DFT results

compound & space group & functional & electrons per atom (filled shells, La 5d) & electrons per atom (filled shells, La 4f) & band centre from the Fermi level (filled shells, La 4f) [eV] & electrons per atom (filled shells, As 4s) & band centre from the Fermi level (filled shells, As 4s) [eV] & electrons per atom (filled shells, As 4p) \\
\hline
AsLa₄Te₃ & Cmmm & r2SCAN+rVV10 & 2.1 & 0.2 & -2.17 & 1.5 & -10.71 & 3.7 \\